Computed values

## LiYBr4 (#10)
r2SCAN+rVV10 shifted to the HSE06 gap results
onset of direct absorption at 1 per μm: 5.11 eV
calculated onset above band gap: 1.00 eV
onset of direct absorption at 10 per μm: 5.37 eV
direct absorption at 589 nm: 0.00 per μm
efficiency of an ideal solar cell 0.5 μm thick by direct absorption: 0.0 %